According to r²SCAN, double perovskite Ba2MgTeO6 has a modulus of elasticity in shear of 79.7 GPa, a Young modulus of 198 GPa, a transverse contraction ratio of 0.24, a density of 6.44 g cm⁻³, a bulk modulus B of 126 GPa and an A^U of 0.48.